Compound  Space group  Case  Functional  Result
In₂Te₃ (indium telluride)  Cc  temperature: 600  PET-OMAD, anharmonic (SCPH), on a structure that the potential relaxed and DFT didn't  vibrational free energy at 600 K from SCPH with a machine-learned potential -250.5 meV per atom; MLP-based SCPH phonon entropy Sph at 600 K 326.5 J/(mol K); temperature above which the structure is dynamically stable by SCPH with a machine-learning interatomic potential 0.0 K
Li₄PbO₄ (lithium lead oxide)  P4̄3m  -  a learned potential, harmonic, at constant volume, on a structure that the potential relaxed and DFT didn't  MLIP harmonic CV(298 K) 161.1 J/(mol K)